Calculated properties

According to DFT (r2SCAN), TlBi (space group P2_1/m, monoclinic) has a total magnetic moment of 0.00 μB per formula unit.
According to DFT (r2SCAN), Ba2ThO4 (space group Pbam, orthorhombic) has a net moment of 0.00 μB/formula unit.
According to r2SCAN+rVV10, Cu2CdSnTe2S2 (space group C2) has a magnetic moment per formula unit of 0.00 μB.
At the DFT (r2SCAN) level, Zn4MnSe4Te (space group I-4) (remark: another spin order may be lower) shows a total magnetic moment per formula unit of 5.0 μB.